Simulation summary

Na4GeO4 (P-1) | r²SCAN | band-gap shift per unit pressure 63.0 meV/GPa | theoretical dE_g/d ln V -3.77 eV | theoretical logarithmic volume derivative of the minimum direct bandgap -3.85 eV | K 59.9 GPa
YSiF7 (P2_1), holes in the valence band | r2SCAN + spin-orbit coupling (remark: The holes are so heavy that they may hop rather than move in bands, which the calculation assumes) | Seebeck coefficient (1e+18 cm⁻³ doping, 900 K) 983 μV K⁻¹ | Seebeck coefficient (1e+19 cm⁻³ doping, 900 K) 785 μV K⁻¹ | Seebeck coefficient (1e+20 cm⁻³ doping, 900 K) 587 μV K⁻¹ | Seebeck coefficient (1e+21 cm⁻³ doping, 900 K) 389 μV K⁻¹